orthorhombic Sr3IrO5 [Immm] / DFT-r2SCAN / density 6.09 g/cm³ / energy above competing phases 137 meV/atom / cohesive energy 5.21 eV/atom